DFT results

Ti(0001) on BaO-ended BaZrO3(001) (cubic perovskite structure) by r²SCAN+rVV10 with HSE06 band edges → electron barrier 0.407 eV
C3Mg2Mn2(31-1) [C2/m] by r2SCAN → work function 3.64 eV
CaCs2F5Rb [Immm] by r2SCAN → hole mass (along b) 4.5 m_e, hole mass (along c) 8.2 m_e, hole mass (along a) 21 m_e
Hf3Ir4Si4 [Immm] by SevenNet-l3i5 (machine-learned potential) → energy of formation -0.98 eV per atom
Na2CS3 (disodium trithiocarbonate) [C2/c], neutral C vacancy, 36-atom supercell, referenced to the pure elements by PET-OMAD-S (machine-learned potential) → defect formation energy -0.29 eV
CS2 (carbon bisulfide) [Pnma], at a pressure of 1 GPa by rVV10 → lowest optical phonon at the zone centre (negative if imaginary) 31.01 cm⁻¹
cubic scandium(III) oxide, O vacancy adjacent to the Sc vacancy by HSE06 (remark: the host may rearrange around v_O–v_Sc(+2)) → net spin moment (charge +2) 1 μB
Ca6Fe2Sn7 [C2/m], 119Sn Mössbauer spectrum by r2SCAN → mean isomer shift against CaSnO3 or SnO2 1.96 mm/s
1L-CdPSe3/1L-WSe2 by r²SCAN+rVV10 → binding energy 14.88 meV/Å², spacing 3.541 Å, interface dipole -0.005 eV
CrB-type vanadium monoboride, dilute Bi dopant by r2SCAN (remark: it replaces V) → heat of solution at saturation 7.78 eV, change of volume 11.1 Å³ per solute atom
SSeTi [R3m] by r²SCAN+rVV10 → shear modulus 17.9 GPa, Young's modulus 46.1 GPa, Poisson ratio 0.29, density 4.12 g/cm³, hydrostatic bulk modulus 29.8 GPa, universal anisotropy index 12
Au2O3 [Fdd2], at 300 K by r2SCAN → lattice thermal conductivity within one 100 nm grain (a) 22 W/(m K), lattice thermal conductivity within one 100 nm grain (b) 14 W/(m K), lattice thermal conductivity within one 100 nm grain (c) 7.7 W/(m K)
AuCa2Ga3Pt4 [P-4m2] by r2SCAN → plasma frequency 4.41 eV, rms Fermi velocity 6.41 ×10⁵ m/s, resistivity times mean free path 16.7 ×10⁻¹⁶ Ω m², lowest plasma frequency 4.23 eV, highest plasma frequency 4.75 eV, resistivity times mean free path along best axis 14.6 ×10⁻¹⁶ Ω m²
Ca7CrO16Sr8 [P-1] by r²SCAN0 → calculated band gap 4.60 eV
Mo3Sc2Si4 [Pnma], p-type transport by r²SCAN + SOC (remark: The undoped crystal's own electrons and holes change the coefficient by 10 μV/K or more up to 10²¹ per cm³ at 300 K, up to 10²¹ at 600 K and up to 10²¹ at 900 K, and the second set's often at heavier doping and lower temperature too. Those values, of which some even have their sign reversed, hang on the overlap, and on giving electrons and holes the same relaxation time. HSE06 gives these bands no gap) → Seebeck coefficient at 600 K (doping 1e+18 per cm³) -4 μV/K, Seebeck coefficient at 600 K (doping 1e+19 per cm³) -4 μV/K, Seebeck coefficient at 600 K (doping 1e+20 per cm³) 2 μV/K, Seebeck coefficient at 600 K (doping 1e+21 per cm³) 44 μV/K
Al2Fe9V [P4/mmm] by r2SCAN → interband ε2 (3 eV) 15, interband ε2 (5 eV) 6.1
N6PZr3 [Cmc21] by r2SCAN → states at the Fermi level per eV per atom of its element (Zr 4d) 0.043, states at the Fermi level per eV per atom of its element (P 3p) 0.003, states at the Fermi level per eV per atom of its element (N 2p) 0.15
MnNa2Se6V2 [C2/m] by r2SCAN → magnetisation 0.33 T, spin polarisation at Fermi level 100 %
FeRuS2 [P-4m2] by r²SCAN+rVV10 → mean Bader basin volume (Fe) 11.0 Å³, mean Bader basin volume (Ru) 16.5 Å³, mean Bader basin volume (S) 21.2 Å³
AgSb(SO4)2 [R-3] by r2SCAN → mean electron mass 0.69 electron masses
CuLuSe3Sr [Cmcm] by r2SCAN → bulk modulus 54 GPa
CaLaPd5Si2 [P4/mmm] by r2SCAN → colour CIELAB (L*) 78, colour CIELAB (a*) 2, colour CIELAB (b*) -3, colour CIELAB (C*) 4
ordered W0.5Mo0.5SSe, S-site N (next to 2 Mo and 1 W) in a sheet, 1/12 substitution by PBEsol (remark: doubtful) → ionization potential 4.94 eV
ordered W0.5Mo0.5SiC2 [P3m1] by PBEsol → energy of formation 0.19 eV per atom
La2O4Pd [P4/ncc] by r2SCAN → field gradient Vzz (La) -24.1 ×10²¹ V/m², field gradient's asymmetry (La) 0.79, quadrupole coupling size (La) 120 MHz, highest NQR line (La) 24.1 MHz, field gradient Vzz (O) 9.60 ×10²¹ V/m², field gradient's asymmetry (O) 0.09
orthorhombic YFeO3 [Pnma] by r²SCAN+U → density 5.67 g/cm³, energy above competing phases -12 meV/atom [expt.: density 5.667 g/cm³ (perovskite, from unit-cell volume)]
AlAs3Sr3 [Cmce] by r²SCAN+rVV10 and r²SCAN → strongest Raman line 209 cm-1, strongest Raman line percent of area 18, strongest Raman line efficiency 410 ×10⁻⁹ per cm per sr, total Raman efficiency 2300 ×10⁻⁹ per cm per sr, mean electronic permittivity 7.72
Ag2ScTe3 [C2/m] by r²SCAN+rVV10 → states at Fermi level with spin-orbit coupling 0.37 per eV per atom
Cmcm NiB(010) on P-62m TaN(11-20) by r²SCAN+rVV10 → work of separation 2.27 J/m², shortest distance across 1.90 Å
Al5Ru6Zn [Immm] by r2SCAN → interband ε2 (3 eV) 11, interband ε2 (5 eV) 5.4
BaF3LuO2S4Si2Sr [P-4m2] by HSE06 → calculated band gap 4.09 eV
LaYS3 (lanthanum yttrium sulfide) [Pnma], calculated at 300 K by r²SCAN+rVV10 → frequency below which heat is carried in 100 nm grains (50%) 56 cm-1, frequency below which heat is carried in 100 nm grains (90%) 182 cm-1